First-principles data

At the r²SCAN+rVV10 level, Ag1 Cr1 P2 Se6 (space group C2, #5) shows a stiffness matrix element C11 of 95.6 GPa, a stiffness matrix element C12 of 37.8 GPa, a stiffness matrix element C13 of 8.0 GPa, a stiffness matrix element C22 of 96.9 GPa, a stiffness matrix element C23 of 8.9 GPa and a stiffness matrix element C33 of 33.0 GPa. At the r2SCAN level, Sc6As5S (space group C2/m) shows a stiffness matrix element C46 of 16.1 GPa. At the r2SCAN level, In3 Ti4 (space group P6/mmm, #191) shows a stiffness matrix element C11 of 194 GPa, a stiffness matrix element C12 of 44.2 GPa, a stiffness matrix element C13 of 49.4 GPa, a stiffness matrix element C33 of 196 GPa and a stiffness matrix element C44 of 71.0 GPa. According to r2SCAN, Al2 Mn1 Ti5 (space group I4/mmm, #139) has a stiffness matrix element C11 of 199 GPa, a stiffness matrix element C12 of 28.5 GPa, a stiffness matrix element C13 of 68.7 GPa, a stiffness matrix element C33 of 158 GPa, a stiffness matrix element C44 of 48.1 GPa and a stiffness matrix element C66 of 40.3 GPa. According to r²SCAN+rVV10, Ba1 Mg1 Sr1 Te3 (space group Pnma, #62) has a stiffness matrix element C11 of 39.5 GPa, a stiffness matrix element C12 of 25.5 GPa, a stiffness matrix element C13 of 25.5 GPa, a stiffness matrix element C22 of 62.8 GPa, a stiffness matrix element C23 of 22.7 GPa and a stiffness matrix element C33 of 55.0 GPa. At the r2SCAN level, K2 O2 Zn1 (space group Ibam, #72) shows a stiffness matrix element C11 of 70.4 GPa, a stiffness matrix element C12 of 44.8 GPa, a stiffness matrix element C13 of 33.9 GPa, a stiffness matrix element C22 of 87.9 GPa, a stiffness matrix element C23 of 28.6 GPa and a stiffness matrix element C33 of 92.8 GPa. At the r2SCAN level, Cd1 O3 Zn2 (space group Cc, #9) shows a stiffness matrix element C11 of 191 GPa, a stiffness matrix element C12 of 116 GPa, a stiffness matrix element C13 of 96.4 GPa, a stiffness matrix element C22 of 193 GPa, a stiffness matrix element C23 of 101 GPa and a stiffness matrix element C33 of 192 GPa. At the r²SCAN+U level, Ba1 C2 Fe1 O6 (space group P-1, #2) shows a stiffness matrix element C44 of 18.0 GPa, a stiffness matrix element C55 of 19.4 GPa, a stiffness matrix element C66 of 45.4 GPa, a stiffness matrix element C14 of 13.7 GPa, a stiffness matrix element C15 of 6.9 GPa and a stiffness matrix element C16 of 2.3 GPa.